Calculated properties

Q: What does r2SCAN shifted to the HSE06 gap + SOC give for Rb2PoBr6 (I4/m)?
A: The computed onset above band gap is 0.22 eV, the onset of direct absorption at 10 per μm is 2.67 eV, the direct absorption at 589 nm is 0.00 per μm and the efficiency of an ideal solar cell 0.5 μm thick by direct absorption is 9.4 %.

Task: estimate the r2SCAN+rVV10 shifted to the HSE06 gap result for the rubidium iron selenide RbFe2Se3 (Cmcm).
Answer: computed onset above band gap 0.21 eV, onset of direct absorption at 10 per μm 2.34 eV, direct absorption at 589 nm 0.00 per μm and efficiency of an ideal solar cell 0.5 μm thick by direct absorption 16.4 %

Task: estimate the r2SCAN shifted to the HSE06 gap result for Cu2NiSnSe4 (P1).
Answer: computed onset above band gap 0.00 eV, onset of direct absorption at 10 per μm 1.07 eV, direct absorption at 589 nm 46 per μm and efficiency of an ideal solar cell 0.5 μm thick by direct absorption 31.9 %

Q: What does r2SCAN shifted to the HSE06 gap + SOC give for the rubidium thallium protactinium selenide RbTl2PaSe4 (P2/m)?
A: The computed onset above band gap is 0.75 eV, the onset of direct absorption at 10 per μm is 2.59 eV, the direct absorption at 589 nm is 3.3 per μm and the efficiency of an ideal solar cell 0.5 μm thick by direct absorption is 14.4 %.

Q: What does r2SCAN+rVV10 shifted to the HSE06 gap give for the cerium erbium selenide CeErSe3 (Cmcm) (remark: 4f levels left out)?
A: The computed onset above band gap is 0.52 eV, the onset of direct absorption at 10 per μm is 3.38 eV, the direct absorption at 589 nm is 3.1 per μm and the efficiency of an ideal solar cell 0.5 μm thick by direct absorption is 16.2 %.

Q: What does r2SCAN shifted to the HSE06 gap give for Na3Mg2SbS6 (C2/m)?
A: The computed onset above band gap is 0.24 eV, the onset of direct absorption at 10 per μm is 2.51 eV, the direct absorption at 589 nm is 0.00 per μm and the efficiency of an ideal solar cell 0.5 μm thick by direct absorption is 15.3 %.

Task: estimate the r2SCAN+rVV10 shifted to the HSE06 gap result for TiNF (Pmmn).
Answer: computed onset above band gap 0.01 eV, onset of direct absorption at 10 per μm 3.06 eV, direct absorption at 589 nm 5.1 per μm and efficiency of an ideal solar cell 0.5 μm thick by direct absorption 28.6 %

Q: What does r2SCAN shifted to the HSE06 gap give for NaAg2AsS4 (I-42m)?
A: The computed onset above band gap is 0.24 eV, the onset of direct absorption at 10 per μm is 2.67 eV, the direct absorption at 589 nm is 0.00 per μm and the efficiency of an ideal solar cell 0.5 μm thick by direct absorption is 14.4 %.

Q: What does r2SCAN+rVV10 shifted to the HSE06 gap give for InGeSe3 (P-31m)?
A: The computed onset above band gap is 0.68 eV, the onset of direct absorption at 10 per μm is 2.60 eV, the direct absorption at 589 nm is 1.4 per μm and the efficiency of an ideal solar cell 0.5 μm thick by direct absorption is 13.5 %.

Task: estimate the r2SCAN+rVV10 shifted to the HSE06 gap result for ZrSeS (Pmn21).
Answer: computed onset above band gap 0.60 eV, onset of direct absorption at 10 per μm 2.17 eV, direct absorption at 589 nm 6.1 per μm and efficiency of an ideal solar cell 0.5 μm thick by direct absorption 16.9 %

Q: What does r2SCAN shifted to the HSE06 gap give for CaTaO2N (Pmc21)?
A: The computed onset above band gap is 0.27 eV, the onset of direct absorption at 10 per μm is 3.07 eV, the direct absorption at 589 nm is 0.00 per μm and the efficiency of an ideal solar cell 0.5 μm thick by direct absorption is 4.9 %.

Q: What does r2SCAN shifted to the HSE06 gap give for the barium tantalum oxide Ba7Ta3O15 (P1)?
A: The computed onset above band gap is 0.05 eV, the onset of direct absorption at 10 per μm is 6.31 eV, the direct absorption at 589 nm is 0.00 per μm and the efficiency of an ideal solar cell 0.5 μm thick by direct absorption is 18.4 %.